DFT results

Calculations on weberite calcium pyroantimonate with r2SCAN meta-GGA yield a Pugh's ductility index (B/G) of 1.62, a longitudinal wave speed cL of 7.42 km/s, a transverse acoustic velocity of 4.32 km/s, a Debye-averaged speed of sound of 4.79 km/s, a θD of 611 K and a glass limit of κ_lat of 1.6 W/m·K.

Calculations on C18H13Br [P-1] with r2SCAN+rVV10 yield a Pugh's ductility index (B/G) of 2.63, a longitudinal wave speed cL of 3.23 km/s, a transverse acoustic velocity of 1.62 km/s, a Debye-averaged speed of sound of 1.82 km/s, a θD of 250 K and a glass limit of κ_lat of 0.76 W/m·K.